{"formula": "Ag4 Au5", "sg": "I4/mmm, #139", "xc": "r2SCAN meta-GGA", "colour CIELAB (L*)": 94, "colour CIELAB (a*)": -7, "colour CIELAB (b*)": 40, "colour CIELAB (C*)": 40}
{"formula": "O6 Pb1 Sr2 Ti1", "sg": "P21/c, #14", "xc": "r2SCAN meta-GGA", "formation energy [eV/atom]": -2.66}
{"formula": "Cr1 O8 P2", "sg": "C2/c, #15", "xc": "HSE06 hybrid DFT", "calculated band gap [eV]": 1.91}
{"formula": "Ti2Ta2Mo", "sg": "C2/m", "xc": "r2SCAN meta-GGA", "quadrupole coupling size (Ta) [MHz]": 201, "highest NQR line (Ta) [MHz]": 40.3, "field gradient Vzz (Mo) [×10²¹ V/m²]": 4.45, "field gradient's asymmetry (Mo)": 0.00, "quadrupole coupling size (Mo) [MHz]": 2.37, "highest NQR line (Mo) [MHz]": 0.710}